Formula	Symmetry	Functional	Remark	Result
scandium tantalate	C2/c	r2SCAN meta-GGA	-	conventional cell volume (24 atoms) 264.0 Å³
Fe<sub>4</sub>PtNi<sub>5</sub>	C2/m	SevenNet-0 (machine-learned potential)	-	conventional cell volume (20 atoms) 233.1 Å³
CeMg<sub>5</sub>Ru<sub>4</sub>	P4/m	r2SCAN meta-GGA	-	conventional cell volume 166.8 Å³; number of formula units Z 1; volume per atom 16.68 Å³
NiSb<sub>2</sub>O<sub>4</sub>	P4<sub>2</sub>/mbc	DFT (PBE)	not the ground state	conventional cell volume 433.4 Å³; number of atoms in the cell 28; volume per atom 15.48 Å³
Sc6RuTe2	P-62m	r2SCAN meta-GGA	-	conventional cell volume (9 atoms) 198.7 Å³
wurtzite ZnS	P63mc	r2SCAN+rVV10	-	conventional cell volume 77.52 Å³; number of atoms in the cell 4
Ti<sub>5</sub>ZnTl<sub>2</sub>	I4/mmm	r2SCAN meta-GGA	-	conventional cell volume (16 atoms) 288.5 Å³
KI	Fm-3m	rSCAN	-	conventional cell volume (8 atoms) 357.5 Å³
LiZrRhSi	F-43m	r2SCAN meta-GGA	-	conventional cell volume (Z = 4) 235.2 Å³
Nd2Te5	Cmcm	r2SCAN+rVV10	-	conventional cell volume 869.4 Å³; number of formula units Z 4
titanium trisulfide	P2<sub>1</sub>/m	r2SCAN+rVV10	-	conventional cell volume (Z = 2) 148.5 Å³; volume per atom 18.57 Å³
YCo<sub>2</sub>BeSi	P4/mmm	r2SCAN meta-GGA	-	conventional cell volume (Z = 2) 138.7 Å³
Ca<sub>3</sub>Ag<sub>2</sub>Zn	P2/m	r2SCAN meta-GGA	-	conventional cell volume 148.9 Å³; number of formula units Z 1; volume per atom 24.81 Å³
Hf<sub>2</sub>Ni<sub>2</sub>GeSi	Pmn2<sub>1</sub>	MACE-MPA-0 (machine-learned potential)	-	conventional cell volume 181.8 Å³; number of formula units Z 2; volume per atom 15.15 Å³
TiMoSTe<sub>3</sub>	P3m1	rev-vdW-DF2	-	conventional cell volume (6 atoms) 145.6 Å³
KLaHf<sub>2</sub>Se<sub>6</sub>	P4/mmm	DFT (PBE)	-	conventional cell volume (Z = 1) 284.8 Å³
Hf<sub>3</sub>TaIn<sub>2</sub>B<sub>6</sub>	P3m1	r2SCAN meta-GGA	-	conventional cell volume 155.0 Å³; number of atoms in the cell 12
LiAu<sub>7</sub>O<sub>4</sub>	C2/m	r2SCAN meta-GGA	-	conventional cell volume (Z = 2) 405.1 Å³
Ba2Si	Fm-3m	PET-OMat-S (machine-learned potential)	-	conventional cell volume 519.3 Å³; number of atoms in the cell 12; volume per atom 43.28 Å³
germanium ditelluride	I4/mcm	MACE-MPA-0 (machine-learned potential)	-	conventional cell volume 333.3 Å³; number of atoms in the cell 12; volume per atom 27.78 Å³
CeFeRuP<sub>2</sub>	I-4m2	DFT-LDA	-	conventional cell volume 145.8 Å³; number of formula units Z 2
C<sub>5</sub>H<sub>3</sub>Br<sub>2</sub>N	Fmm2	HSE06+D3(BJ)	-	conventional cell volume (Z = 4) 636.3 Å³
HfZr<sub>6</sub>TiN<sub>8</sub>	P2/m	DFT (PBEsol)	-	conventional cell volume 183.4 Å³; number of atoms in the cell 16
NiInGe	Cmce	r2SCAN meta-GGA	-	conventional cell volume (48 atoms) 812.2 Å³
BaBe<sub>3</sub>O<sub>4</sub>	P-62c	revPBE	-	conventional cell volume (Z = 2) 179.9 Å³; volume per atom 11.24 Å³
In<sub>2</sub>GeSiO<sub>7</sub>	Cm	DFT (PBEsol)	-	conventional cell volume 273.8 Å³; number of formula units Z 2
Ba5Mg4Au4	I4/m	r2SCAN meta-GGA	-	conventional cell volume (Z = 2) 800.3 Å³
Ti<sub>3</sub>Fe<sub>5</sub>RuSi<sub>3</sub>	Imm2	BEEF-vdW	-	conventional cell volume (24 atoms) 285.6 Å³
europium dicarbide	I4/mmm	HSE12s	-	conventional cell volume 112.1 Å³; number of atoms in the cell 6
Ti<sub>2</sub>W<sub>10</sub>Al<sub>3</sub>Cu	Fmm2	EAM (force field)	-	conventional cell volume (Z = 4) 1068 Å³
InBAsSb	R3m	PET-MAD-S 1.6 (machine-learned potential)	-	conventional cell volume (hexagonal axes) 267.0 Å³; number of atoms in the cell 12; volume per atom 22.25 Å³
Ga2Al2B2Sb3P3	C2	DFT-LDA	-	conventional cell volume (24 atoms) 483.8 Å³